Calculated properties

At the PBEsol+DMFT at 600 K with a fixed double counting level, tetragonal Al₇Cr₄Nb [P4/mmm] (double counting: fixed, bands: pbesol, kelvin: 600) shows a magnetic ions' share of the states at the poorer edge of the gap by DMFT, taken as 0 if there is no gap or a wide band sets it of 0.00 %.
According to r²SCAN with spin–orbit coupling, holes in BaCu2S2 [Pnma] has a highest power factor over relaxation time (with a coefficient of at least 100 microvolt per K, 600 K) of 14 ×10¹⁰ W/(m K² s).
According to DFT (PBEsol), tetragonal AgBaO₂ [P4/mmm] has a lowest optical phonon at the zone centre (negative if imaginary) of 93.71 cm⁻¹.
According to DFT (r2SCAN), the (100) surface of ZrNi4Ag [F-43m] (no spin) has a surface energy of 2.3 J/m2.